DFT results

According to r2SCAN with HSE06 band edges, an In dopant on a Zn site (InZn) in ZnO (zinc oxide) (space group No. 216) (at the allowed chemical potentials that minimize its formation energy) (remark: further charges may be stable) has a formation energy with Fermi level at valence band top (charge +1) of -1.79 eV. At the r2SCAN with HSE06 band edges level, the O self-interstitial (O_i) in orthopyroxene magnesium metagermanate (at the allowed chemical potentials that minimize its formation energy) shows a formation energy with Fermi level at valence band top (charge +1) of 1.98 eV, a formation energy with Fermi level at valence band top (charge 0) of 3.14 eV, a formation energy with Fermi level at valence band top (charge -1) of 5.64 eV and a formation energy with Fermi level at valence band top (charge -2) of 8.73 eV. At the r2SCAN with HSE06 band edges level, a Fe dopant on a Cd site (FeCd) in BiCdS2Br (space group No. 12) (2a site, fractional coordinates 0, 0, 0, growth limit where the defect forms most readily) shows a formation energy with Fermi level at valence band top (charge +4) of -2.15 eV, a formation energy with Fermi level at valence band top (charge +3) of -1.49 eV, a formation energy with Fermi level at valence band top (charge +2) of -1.10 eV, a formation energy with Fermi level at valence band top (charge +1) of -0.79 eV, a formation energy with Fermi level at valence band top (charge 0) of 0.38 eV and a formation energy with Fermi level at valence band top (charge -1) of 2.84 eV. At the r2SCAN with HSE06 band edges level, Se vacancy in Al4C2SeS (space group I-4) (in the growth that favours it most) (remark: further charges may be stable) shows a formation energy with Fermi level at valence band top (charge +2) of -0.53 eV, a formation energy with Fermi level at valence band top (charge +1) of 0.79 eV and a formation energy with Fermi level at valence band top (charge 0) of 2.37 eV. At the r2SCAN with HSE06 band edges level, a Mn dopant on a Zn site (Mn_Zn) in alpha-zinc pyrovanadate (at the allowed chemical potentials that minimize its formation energy) shows a formation energy with Fermi level at valence band top (charge +3) of -3.44 eV, a formation energy with Fermi level at valence band top (charge +2) of -3.46 eV and a formation energy with Fermi level at valence band top (charge +1) of -2.47 eV. According to r2SCAN+rVV10 with HSE06 band edges, the Te self-interstitial (Te_i) in BiSb7Te12 (space group No. 12) (at the allowed chemical potentials that minimize its formation energy) (remark: further charges may be stable) has a formation energy with Fermi level at valence band top (charge 0) of 1.90 eV, a formation energy with Fermi level at valence band top (charge -1) of 2.81 eV and a formation energy with Fermi level at valence band top (charge -2) of 3.05 eV. According to r2SCAN+rVV10 with HSE06 band edges, a Cl dopant on an O site (ClO) in alpha-molybdenum trioxide (space group No. 62) (Wyckoff 4c, x = 0.23, y = 0.25, z = 0.03, at equilibrium with the competing phases the host would decompose into) (remark: further charges may be stable) has a formation energy with Fermi level at valence band top (charge +1) of -0.30 eV and a formation energy with Fermi level at valence band top (charge 0) of 1.83 eV. According to r2SCAN with HSE06 band edges, Cu vacancy in La3CuGeS7 (space group P63) (in the growth that favours it most) has a formation energy with Fermi level at valence band top (charge +1) of 0.72 eV and a formation energy with Fermi level at valence band top (charge -1) of 1.24 eV. At the r2SCAN with HSE06 band edges level, O on N's site in Sr2ZnN2 (space group I4/mmm) (in the growth that favours it most) (remark: further charges may be stable) shows a formation energy with Fermi level at valence band top (charge -1) of 3.26 eV. At the r2SCAN+rVV10 with HSE06 band edges level, a Pb-on-Se antisite (PbSe) in B1 lead selenide (at the allowed chemical potentials that minimize its formation energy) shows a formation energy with Fermi level at valence band top (charge +4) of 0.78 eV, a formation energy with Fermi level at valence band top (charge +3) of 1.20 eV, a formation energy with Fermi level at valence band top (charge +1) of 1.40 eV, a formation energy with Fermi level at valence band top (charge 0) of 1.73 eV, a formation energy with Fermi level at valence band top (charge -1) of 2.22 eV and a formation energy with Fermi level at valence band top (charge -2) of 2.71 eV. According to r2SCAN with HSE06 band edges, a Si interstitial defect (Si_i) in B-tantalum pentoxide (at the allowed chemical potentials that minimize its formation energy) (remark: further charges may be stable) has a formation energy with Fermi level at valence band top (charge +4) of -13.12 eV and a formation energy with Fermi level at valence band top (charge +3) of -9.42 eV. According to r2SCAN with HSE06 band edges, a Mo-on-Ca antisite (MoCa) in monoclinic double perovskite Sr2CaMoO6 (at the allowed chemical potentials that minimize its formation energy) (remark: further charges may be stable) has a formation energy with Fermi level at valence band top (charge +4) of -13.11 eV and a formation energy with Fermi level at valence band top (charge +3) of -10.24 eV. At the r2SCAN with HSE06 band edges level, a Sn dopant on a Sb site (SnSb) in marcasite-type ruthenium diantimonide (at the allowed chemical potentials that minimize its formation energy) (remark: further charges may be stable) shows a formation energy with Fermi level at valence band top (charge +1) of 0.56 eV and a formation energy with Fermi level at valence band top (charge -1) of 0.75 eV. According to r2SCAN with HSE06 band edges, interstitial H in CdZnSi2P4 (space group I-4) (in the growth that favours it most) has a formation energy with Fermi level at valence band top (charge +1) of 0.47 eV and a formation energy with Fermi level at valence band top (charge -1) of 3.43 eV. At the r2SCAN with HSE06 band edges level, Li on Mg's site in Mg5SeS4 (space group I4/mmm) (site 2a at 0 0 0, in the growth that favours it most) (remark: further charges may be stable) shows a formation energy with Fermi level at valence band top (charge +1) of 1.35 eV, a formation energy with Fermi level at valence band top (charge 0) of 0.95 eV and a formation energy with Fermi level at valence band top (charge -1) of 1.48 eV. According to r2SCAN with HSE06 band edges, a N dopant on a S site (NS) in CaB4S7 (space group No. 31) (4b (0.24 0.84 0.51), allowed μi giving the lowest defect E_form) (remark: further charges may be stable) has a formation energy with Fermi level at valence band top (charge +1) of 2.85 eV, a formation energy with Fermi level at valence band top (charge 0) of 2.65 eV and a formation energy with Fermi level at valence band top (charge -1) of 3.23 eV. At the r2SCAN+rVV10 with HSE06 band edges level, a Hg vacancy (VHg) in ordered Hg0.5Zn0.5Te (space group No. 115) (at the allowed chemical potentials that minimize its formation energy) (remark: further charges may be stable) shows a formation energy with Fermi level at valence band top (charge +3) of 2.30 eV, a formation energy with Fermi level at valence band top (charge +2) of 1.76 eV, a formation energy with Fermi level at valence band top (charge 0) of 1.35 eV and a formation energy with Fermi level at valence band top (charge -2) of 1.64 eV. At the r2SCAN with HSE06 band edges level, C on O's site in In6TeO12 (space group R-3) (site 18f at 0.03 0.18 0.88, in the growth that favours it most) (remark: further charges may be stable) shows a formation energy with Fermi level at valence band top (charge +4) of -5.65 eV and a formation energy with Fermi level at valence band top (charge 0) of 5.42 eV. According to r2SCAN+rVV10 with HSE06 band edges, a Mg dopant on an Al site (MgAl) in dysprosium aluminum chloride (DyAl3Cl12) (space group No. 151) (Wyck. 3b, frac. coords. 0.93 0.07 5/6, μi at the growth limit most favouring the defect) (remark: further charges may be stable) has a formation energy with Fermi level at valence band top (charge 0) of 1.46 eV and a formation energy with Fermi level at valence band top (charge -1) of 3.23 eV. At the r2SCAN with HSE06 band edges level, Ge vacancy in LiGeBO4 (space group I-4) (in the growth that favours it most) shows a formation energy with Fermi level at valence band top (charge -2) of 13.29 eV, a formation energy with Fermi level at valence band top (charge -3) of 16.01 eV and a formation energy with Fermi level at valence band top (charge -4) of 20.75 eV. According to r2SCAN with HSE06 band edges, a F vacancy (VF) in La2NBr2F (space group No. 72) (at the allowed chemical potentials that minimize its formation energy) has a formation energy with Fermi level at valence band top (charge +1) of -2.26 eV, a formation energy with Fermi level at valence band top (charge 0) of 0.05 eV and a formation energy with Fermi level at valence band top (charge -1) of 3.36 eV. According to r2SCAN+rVV10 with HSE06 band edges, Li on Zn's site in HgZn2Te3 (space group Cc) (site 4a at 0.0 0.25 0.5, in the growth that favours it most) has a formation energy with Fermi level at valence band top (charge 0) of 0.72 eV and a formation energy with Fermi level at valence band top (charge -1) of 0.75 eV. According to r2SCAN+rVV10 with HSE06 band edges, the Ba self-interstitial (Ba_i) in barium magnesium arsenide (Ba2MgAs2) (space group No. 36) (at the allowed chemical potentials that minimize its formation energy) (remark: further charges may be stable) has a formation energy with Fermi level at valence band top (charge +2) of -0.28 eV and a formation energy with Fermi level at valence band top (charge +1) of 0.97 eV. According to r2SCAN with HSE06 band edges, the Ag self-interstitial (Ag_i) in AgTaO3 (silver tantalate) (space group No. 167) (in equilibrium with the host's decomposition products) has a formation energy with Fermi level at valence band top (charge +1) of 1.66 eV and a formation energy with Fermi level at valence band top (charge -1) of 8.41 eV. According to r2SCAN+rVV10 with HSE06 band edges, a Ta-on-Cu antisite (TaCu) in rubidium copper tantalum selenide (Rb2CuTaSe4) (space group No. 70) (at the allowed chemical potentials that minimize its formation energy) (remark: further charges may be stable) has a formation energy with Fermi level at valence band top (charge +1) of 0.73 eV, a formation energy with Fermi level at valence band top (charge 0) of 1.90 eV and a formation energy with Fermi level at valence band top (charge -1) of 4.68 eV. At the r2SCAN+rVV10 with HSE06 band edges level, a F dopant on a Se site (FSe) in Cu3Ga3Te4Se2 (space group No. 5) (2a site, fractional coordinates 0, 0.25, 0, growth limit where the defect forms most readily) shows a formation energy with Fermi level at valence band top (charge +1) of 1.22 eV, a formation energy with Fermi level at valence band top (charge 0) of 2.23 eV and a formation energy with Fermi level at valence band top (charge -1) of 2.64 eV. At the r2SCAN+rVV10 with HSE06 band edges level, Al on Zn's site in CdZnSe2 (space group R3m) (in the growth that favours it most) shows a formation energy with Fermi level at valence band top (charge +1) of -1.18 eV and a formation energy with Fermi level at valence band top (charge 0) of 0.53 eV. According to r2SCAN+rVV10 with HSE06 band edges, a Se vacancy (VSe) in tungsten molybdenum selenide (W2MoSe6) (space group No. 187) (2h site at (1/3, 2/3, 0.41), under growth conditions most favorable to the defect) (remark: further charges may be stable) has a formation energy with Fermi level at valence band top (charge 0) of 2.21 eV, a formation energy with Fermi level at valence band top (charge -1) of 3.51 eV and a formation energy with Fermi level at valence band top (charge -2) of 5.16 eV. According to r2SCAN with HSE06 band edges, a H interstitial defect (H_i) in strontium rhodium tantalum oxide (Sr4RhTaO8) (space group No. 65) (at the allowed chemical potentials that minimize its formation energy) (remark: further charges may be stable) has a formation energy with Fermi level at valence band top (charge +1) of -0.43 eV, a formation energy with Fermi level at valence band top (charge 0) of 2.02 eV and a formation energy with Fermi level at valence band top (charge -1) of 4.43 eV. According to r2SCAN+rVV10 with HSE06 band edges, an Ag vacancy (VAg) in C6H6AgNO3S (space group No. 14) (in equilibrium with the host's decomposition products) (remark: further charges may be stable) has a formation energy with Fermi level at valence band top (charge 0) of 0.31 eV and a formation energy with Fermi level at valence band top (charge -1) of 1.85 eV. At the r2SCAN+rVV10 with HSE06 band edges level, Cd vacancy in Hg3CdS4 (space group Pmn21) (in the growth that favours it most) shows a formation energy with Fermi level at valence band top (charge +4) of -0.12 eV, a formation energy with Fermi level at valence band top (charge +3) of 0.36 eV, a formation energy with Fermi level at valence band top (charge +2) of 0.43 eV, a formation energy with Fermi level at valence band top (charge +1) of 1.18 eV, a formation energy with Fermi level at valence band top (charge 0) of 1.47 eV and a formation energy with Fermi level at valence band top (charge -2) of 2.77 eV. According to r2SCAN+rVV10 with HSE06 band edges, an O vacancy (Vac_O) in V2O5 (vanadium pentoxide) (space group No. 62) (Wyckoff 4c, x = 0.29, y = 0.25, z = 0.88, at equilibrium with the competing phases the host would decompose into) (remark: further charges may be stable) has a formation energy with Fermi level at valence band top (charge +2) of -4.01 eV and a formation energy with Fermi level at valence band top (charge +1) of -1.33 eV.